Calculations on the (331) face of cubic Mg₂PtGa (F-43m) with r2SCAN yield a γ_surf of 0.7 J/m^2.
With r2SCAN+U, we obtain for trigonal Rb₃Pb₂CoF₉ (P-3m1) an absolute value of the spin moment μ_S at the Co site (SOC included) of 2.64 Bohr magnetons.
Calculations on tetragonal MgIn₂SnAs₄ (I-42m) (at 600 kelvin) with r2SCAN+rVV10 yield a lattice thermal conductivity (κ_l) along [100] of 5.5 W/(m·K), a lattice thermal conductivity κ_l in the b direction of 5.5 W/(m·K) and a lattice thermal conductivity κ_l in the c direction of 5.5 W/(m·K).
With r2SCAN+rVV10, we obtain for tetragonal AgMg₂AlTe₄ (I-42m) a mean Bader atomic volume of silver of 25.8 Å³, a mean Bader atomic volume of magnesium of 7.6 Å³, a mean Bader atomic volume of aluminum of 8.3 Å³ and a mean Bader atomic volume of tellurium of 51.3 Å³.
With r2SCAN, we obtain for delafossite LaCuO2 (R-3m) a one-third of the trace of the high-frequency dielectric tensor of 4.569, a zero-frequency electronic refractive index (directional average) of 2.138 and a birefringence n_∥ − n_⊥ relative to the optic axis of -0.137.
With r2SCAN+rVV10, we obtain for monoclinic Ba₃IrZn (P2₁/m) a principal EFG component V_zz at the Zn site of -6.78 ×10²¹ V/m², an EFG asymmetry parameter η at the Zn site of 0.07, a magnitude of C_Q(Zn) of 20.0 MHz and a max. NQR freq. (Zn) of 5.99 MHz.
With r2SCAN+rVV10, we obtain for orthorhombic CdSnBrCl₃ (Cmcm) a V/N of 28 Å³/atom.
Calculations on rhombohedral Na₄La₃CeS₈ (R-3m) with r2SCAN+rVV10 yield a distance to the convex hull of 0.0 meV per atom, an E_coh per atom of 5.00 eV per atom and a density of 3.76 g/cc.
Calculations on tetragonal TlFeBr₄ (I4₁/amd) with HSE06 yield a theoretical smallest direct band-gap energy E_g,dir of 2.80 eV and a theoretical band gap including spin-orbit coupling of 2.74 eV.
With r2SCAN+rVV10, we obtain for C7H4CoO2S (C2/c) a net magnetic moment μ of 0.0 μ_B/atom.
Calculations on orthorhombic YTa₃O₉ (Pnma) with r2SCAN shifted to the HSE06 gap yield an a-axis refractive index at 589 nm of 2.21, a refractive index along the b axis at 589 nm of 2.27 and a RI at 589 nm (along c) of 2.18.
Calculations on Na2ScInSe4 (P2/m) with r2SCAN yield a hole effective mass along b of 0.36 mₑ, a valence-band hole effective mass at an angle of 3° to a of 1.9 mₑ and a hole effective mass at 3° from the normal to the ab plane of 4.5 mₑ.
With r2SCAN+rVV10 with HSE06 band edges, we obtain for trirutile ZnSb₂O₆ (100) on an orthorhombic Ag₂GeS₃ (110) substrate a valence-band offset (ZnSb₂O₆ minus Ag₂GeS₃) of -2.57 eV and a conduction-band offset (ZnSb₂O₆ minus Ag₂GeS₃) of -1.38 eV.
Calculations on trigonal FeCu₃C₆N₆ (P-31m) (-0.5% (11-20) biaxial strain) with PBEsol yield a V/N of 16 Å³/atom.
Calculations on CB electrons in orthorhombic Ag₂S (silver sulfide) (Cmcm) with HSE06 + SOC yield a highest power factor normalised by the relaxation time at 300 K with a Seebeck coefficient of magnitude no less than 100 microvolts per K of 4.2 ×10¹⁰ W/(m K² s) and a highest power factor normalised by the relaxation time at 600 K with a Seebeck coefficient of magnitude no less than 100 microvolts per K of 21 ×10¹⁰ W/(m K² s).
Calculations on CsCuF6 (R-3m) with r2SCAN shifted to the HSE06 gap yield a refractive index in the long-wavelength limit of 1.84, a high-frequency relative permittivity of 3.37, a 589 nm refractive index of 1.99, a Δn(λ → ∞) of 0.069, a refractive-index anisotropy at 589 nm of 0.109 and an Abbe coefficient of 5.5.